First-principles data

crystal  symmetry  theory  remark  result
CSi5  P-6m2, no. 187  PBEsol  -  volume of the unit cell 198.1 Å³; number of atoms in the cell 12
lutetium zinc iron oxide (LuZn4FeO7)  P63/mmc, no. 194  PBE+U  -  volume of the unit cell 325.8 Å³; number of atoms in the cell 26; volume per atom 12.53 Å³
intermetallic Ca2Ag3  P-3m1, no. 164  HSE06  -  volume of the unit cell (Z = 1) 136.2 Å³; volume per atom 27.24 Å³
intermetallic TiPtAl  P63/mmc, no. 194  PBEsol  -  volume of the unit cell (6 atoms) 89.97 Å³
MnAuHg  P4mm  r²SCAN  -  volume of the unit cell (Z = 2) 111.9 Å³
K8OBr3Cl3  R-3m, no. 166  r2SCAN+rVV10  -  volume of the unit cell (hexagonal axes, Z = 3) 1522 Å³
intermetallic ScPd  Pm-3m, no. 221  PBEsol  -  volume of the unit cell 34.84 Å³; number of formula units Z 1
intermetallic BaIn6Al2  P4/mmm, no. 123  optPBE-vdW  -  volume of the unit cell (9 atoms) 253.8 Å³
dysprosium scandium sulfide (Dy2Sc2S5)  C2/m, no. 12  r²SCAN  -  volume of the unit cell (Z = 2) 382.7 Å³
Ru5Ir  P4/mmm  PBEsol  -  volume of the unit cell 80.92 Å³; number of formula units Z 1; volume per atom 13.49 Å³
rubidium lanthanum chloride (Rb3LaCl6)  C2/m, no. 12  PET-OMAD-S (machine-learned potential)  -  volume of the unit cell 723.2 Å³; number of formula units Z 2
scandium beryllium germanide (ScBe2Ge2)  P-3m1, no. 164  r²SCAN  -  volume of the unit cell (Z = 1) 78.95 Å³
α2-Ti3Ga  -  r²SCAN  -  volume of the unit cell (8 atoms) 129.7 Å³; volume per atom 16.21 Å³
YCo  R-3m  r²SCAN  -  volume of the unit cell (hexagonal axes, 12 atoms) 274.8 Å³; volume per atom 22.90 Å³
TaNbC2  P-6m2  PBEsol  -  volume of the unit cell 51.59 Å³; number of formula units Z 1; volume per atom 12.90 Å³
Al4SiGe3P4  Cm, no. 8  PBEsol  -  volume of the unit cell 506.2 Å³; number of atoms in the cell 24
In3BN3Sb  P3m1, no. 156  rev-vdW-DF2  -  volume of the unit cell 133.4 Å³; number of atoms in the cell 8; volume per atom 16.68 Å³
lanthanum cobalt silicide (LaCo3Si2)  Imma, no. 74  r²SCAN  -  volume of the unit cell 338.4 Å³; number of formula units Z 4
rock-salt strontia  Fm-3m, no. 225  PBE+D3  -  volume of the unit cell (Z = 4) 138.0 Å³
intermetallic MgSc5Mn3Ni3  Imm2, no. 44  HSE06  doubtful  volume of the unit cell 430.5 Å³; number of formula units Z 2
hexagonal tantalum diboride  -  PBEsol  -  volume of the unit cell (Z = 1) 27.15 Å³
Hg5S2Se2Te  Imm2, no. 44  PBEsol  -  volume of the unit cell 572.3 Å³; number of formula units Z 2
titanium(II) bromide  Fm-3m, no. 225  PBE  -  volume of the unit cell 296.7 Å³; number of atoms in the cell 12; volume per atom 24.73 Å³
calcium zinc oxide (CaZn2O3)  Immm, no. 71  LDA  -  volume of the unit cell (Z = 2) 132.5 Å³
InN  P63/mmc  rev-vdW-DF2  -  volume of the unit cell 52.86 Å³; number of formula units Z 2; volume per atom 13.22 Å³
1T-TiTe2  P-3m1  r2SCAN+rVV10  -  volume of the unit cell (Z = 1) 82.38 Å³
intermetallic Sc3AgGa2  P4/mmm, no. 123  r²SCAN  -  volume of the unit cell (6 atoms) 114.6 Å³
Hg3S2Se  P-3m1, no. 164  PBE  -  volume of the unit cell 136.4 Å³; number of atoms in the cell 6
barium indium phosphide (BaIn2P2)  P21/m, no. 11  r2SCAN+rVV10  -  volume of the unit cell 544.2 Å³; number of atoms in the cell 20
VRhGa  P63/mmc  r²SCAN  -  volume of the unit cell (6 atoms) 82.80 Å³
hafnium zirconium aluminum nitride (HfZr4AlN6)  Pm, no. 6  MACE-MPA-0 (machine-learned potential)  -  volume of the unit cell 139.6 Å³; number of atoms in the cell 12
ZrIn2SiTe  P4/nmm, no. 129  r2SCAN+rVV10  -  volume of the unit cell (10 atoms) 232.5 Å³